Compound  Space group  Method  Result  observed
Cs<sub>2</sub>ZrI<sub>6</sub> (cesium zirconium iodide)  Fm-3m  r²SCAN+rVV10  energy above hull 0.0 meV/atom; cohesive energy 3.28 eV/atom; density 4.76 g/cm³; formation energy with spin-orbit coupling -1.458 eV/atom  -
β-iron phosphate  -  r²SCAN+U  energy above hull 39 meV/atom; density 2.60 g/cm³  FePO4 (α, trigonal, P3121): density = 3.02 g/cm³
MnSn4Te5  I4  r²SCAN+rVV10  energy above hull 30 meV/atom; cohesive energy 3.30 eV/atom; density 6.38 g/cm³; formation energy with spin-orbit coupling -0.298 eV/atom  -
Ba<sub>2</sub>Mg<sub>2</sub>Sb<sub>3</sub>  C2/m  r²SCAN+rVV10  energy above hull 0.0 meV/atom; cohesive energy 3.39 eV/atom; density 4.80 g/cm³; formation energy with spin-orbit coupling -1.035 eV/atom  -
Bi<sub>3</sub>In<sub>4</sub>S<sub>10</sub>  P-1  r2SCAN  energy above hull 9 meV/atom; cohesive energy 3.32 eV/atom; density 5.85 g/cm³; formation energy with spin-orbit coupling -0.567 eV/atom  -
RnF4  P21/c  r²SCAN+rVV10  energy above hull 0.0 meV/atom; cohesive energy 1.79 eV/atom; density 6.17 g/cm³; formation energy with spin-orbit coupling -1.188 eV/atom  -
NaAg2ICl6  P1  r²SCAN+rVV10  energy above hull 73 meV/atom; cohesive energy 2.46 eV/atom; density 3.66 g/cm³; formation energy with spin-orbit coupling -0.776 eV/atom  -
Na<sub>2</sub>CaOsO<sub>6</sub>  P2<sub>1</sub>/c  r2SCAN  energy above hull 0.0 meV/atom; cohesive energy 4.75 eV/atom; density 4.91 g/cm³; formation energy with spin-orbit coupling -1.806 eV/atom  -